Calculated properties

Q: What does DFT (PBEsol) give for Nb3V [Cmcm]?
A: The magnetic moment is 0.00 μB/formula unit.

Q: What does DFT (PBE) give for Cr3Pd5Pb2 [R-3m]?
A: The magnetic moment is 0.24 μB/formula unit.